Calculations on CdCr2O8Y (No. 119) with r2SCAN+U yield a ρ × λ (worst axis) of 526 ×10⁻¹⁶ Ω m² and a spin polarization P of the electric current of 100 %. Calculations on Rb2TlNpO6 (I4/mmm) with r2SCAN yield a mean atoms-in-molecules (AIM) basin volume for Rb of 23.3 Å3, a mean atoms-in-molecules (AIM) basin volume for Tl of 17.0 Å3, a mean atoms-in-molecules (AIM) basin volume for Np of 13.1 Å3 and a mean atoms-in-molecules (AIM) basin volume for O of 14.9 Å3. Calculations on TaTiW2 (No. 216) with HSE06 yield a calculated energy gap of 0.0 eV. Calculations on Ag3Ba2BiSb4 (No. 115) with r2SCAN+rVV10 yield a Bi quadrupolar coupling constant C_Q (absolute value) of 519 MHz and a Bi NQR frequency ν_NQR (highest line) of 86.5 MHz.